Crystal	Space group	System	Functional	Electron binding energy with the valence band edge E_v taken as zero [eV]
monoclinic Ca₃CuRhO₆	C2/c	Cu 2p3/2 core-level photoemission	hybrid DFT (HSE06)	929.61
monoclinic KHoBeF₆	P2₁/m	Be 1s core-level photoemission	hybrid DFT (HSE06)	109.07
tetragonal Sr₃SiO₅	P4/ncc	Sr 3d5/2 core-level photoemission	hybrid DFT (HSE06)	130.09
tetragonal Zn₂TiO₄	P4₃22	O 1s core-level photoemission	hybrid DFT (HSE06)	526.75